compound & space group & system & functional & result \\
\hline
Ba$_3$Ga$_2$O$_6$ (barium gallium oxide) & I4/mmm & P = 20 GPa & GGA-PBEsol & mean electron mass 0.47 electron masses \\
intermetallic Ta$_3$Nb$_4$Zn & P4/mmm & - & r²SCAN & elastic constant (C11) 236 GPa; elastic constant (C12) 167 GPa; elastic constant (C13) 145 GPa; elastic constant (C33) 242 GPa; elastic constant (C44) 41.1 GPa; elastic constant (C66) 65.9 GPa \\